Calculated properties

With HSE06, we obtain for double perovskite Ba2YBiO6 [Fm-3m, No. 225] a calculated band gap of 4.0 eV.

With HSE06, we obtain for Na3MgNbO5 [P-1, No. 2] a calculated band gap of 5.5 eV.